First-principles data

Na2CuScF7 (No. 62)
functional: r2SCAN shifted to the HSE06 gap
a-axis refractive index at 589 nm: 1.44
refractive index along the b axis at 589 nm: 1.45
refractive index n in the crystallographic c direction at λ = 589 nm: 1.43

A15 Ta3Sn
functional: r²SCAN
(1/ρ)(dρ/dT) at 300 K: 0.35 % per K
resistivity ρ at T = 77 K: 31 micro-ohm cm
resistivity of a 8 nm nanowire along the most favorable of the three axes at 300 K: 160 micro-ohm cm
current-weighted MFP at 300 K: 0.85 nm
Drude relaxation time at 300 K: 2.1 fs
electronic heat conductivity λe at 300 K by the Wiedemann–Franz–Lorenz law: 4.9 W m-1 K-1